Compound	Symmetry	Theory	Conventional cell volume (Z = 2) [Å³]	Volume per atom [Å³]
tetragonal NiSiSr	P4/nmm	r²SCAN+rVV10	138.7	23.11